* Pb2PtI6 in P-1, #2: r2SCAN+rVV10 unit cell volume (9 atoms) 346.5 Å³
* ZnTe in F-43m: AM05 unit cell volume (8 atoms) 225.7 Å³
* VW8In in R3m: r2SCAN unit cell volume (hexagonal axes) 481.5 Å³, number of atoms in the cell 30, volume per atom 16.05 Å³
* In2Al2PAs3 in Cmmm: PET-OMat-S (machine-learned potential) unit cell volume 331.7 Å³, number of formula units Z 2
* GaTaTe2 in P-6m2, #187: r2SCAN unit cell volume (Z = 1) 98.32 Å³
* Cd2SSe in R-3m, #166: PET-MAD-S 1.6 (machine-learned potential) unit cell volume (hexagonal axes) 258.3 Å³, number of formula units Z 3, volume per atom 21.52 Å³
* CsZnFeTe3 in Pmm2, #25: r2SCAN+rVV10 unit cell volume 197.1 Å³, number of formula units Z 1
* Na3SmCl6 in R3: r2SCAN+rVV10 unit cell volume (hexagonal axes, 30 atoms) 778.2 Å³
* VPt2Se4Te2 in C2/m, #12: r2SCAN+rVV10 unit cell volume (18 atoms) 409.1 Å³
* ZrMo3CN3 in P3m1, #156: PBEsol unit cell volume 83.44 Å³, number of atoms in the cell 8
* PbO (plumbous oxide) in P6_3/mmc, #194: optB88-vdW unit cell volume (4 atoms) 72.69 Å³, volume per atom 18.17 Å³
* ScPt2Al4 in R-3m: r2SCAN unit cell volume (hexagonal axes, Z = 3) 342.5 Å³
* SrCu4P3 in P4/mmm: r2SCAN unit cell volume (Z = 1) 122.6 Å³, volume per atom 15.33 Å³
* YCo2H4 in I4_1/a, #88: r2SCAN unit cell volume (28 atoms) 230.7 Å³
* Ca4AgGa3 in Pmm2, #25: r2SCAN unit cell volume (Z = 1) 210.0 Å³
* SnBSe3 in P1, #1: r2SCAN+rVV10 unit cell volume (Z = 2) 246.7 Å³
* rhombohedral tetraaluminium tricarbide: optB88-vdW unit cell volume (hexagonal axes) 243.8 Å³, number of atoms in the cell 21
* SnGeF8 in C2/m: LDA unit cell volume 232.2 Å³, number of formula units Z 2, volume per atom 11.61 Å³
* Be2(HPO3)(H2PO2)2·H2O in P1: PBE unit cell volume (20 atoms) 284.2 Å³
* Ta2NbVSi4 in Pmmm: PBE unit cell volume (Z = 1) 121.7 Å³
* Zn4S3Se in Cm, #8: Stillinger-Weber (force field) unit cell volume 331.6 Å³, number of atoms in the cell 16
* BaMg2Te3 in P-3m1, #164: r2SCAN unit cell volume (Z = 1) 189.6 Å³
* Mg2PBr in R3m, #160: PBE+D3(BJ) unit cell volume (hexagonal axes) 317.6 Å³, number of atoms in the cell 12
* Cs2LiWCl6 in Fm-3m, #225: r2SCAN+rVV10 unit cell volume 1034 Å³, number of atoms in the cell 40, volume per atom 25.86 Å³
* HfMo5Ge2 in P-4m2, #115: LDA unit cell volume (Z = 1) 120.1 Å³
* Ge3Sn in P3m1, #156: MACE-MPA-0 (machine-learned potential) unit cell volume 209.3 Å³, number of formula units Z 2, volume per atom 26.17 Å³
* HfTi3O8 in C2/m, #12: PET-MAD-S 1.6 (machine-learned potential) unit cell volume 262.2 Å³, number of formula units Z 2, volume per atom 10.93 Å³
* cubic double perovskite strontium aluminum niobate: r2SCAN+D4 unit cell volume (Z = 4) 469.6 Å³
* CaZrO3 (calcium zirconium trioxide) in I4/mcm, #140: MACE-MPA-0+D3(BJ) (machine-learned potential) unit cell volume 268.6 Å³, number of atoms in the cell 20
* LiHS (lithium bisulfide) in Cmc2_1, #36: r2SCAN unit cell volume 183.0 Å³, number of formula units Z 4, volume per atom 15.25 Å³
* La2CuMnPO2Te in P4/nmm, #129: r2SCAN unit cell volume (Z = 2) 309.8 Å³
* RuIr2Si2 in P-3m1, #164: r2SCAN unit cell volume 69.93 Å³, number of atoms in the cell 5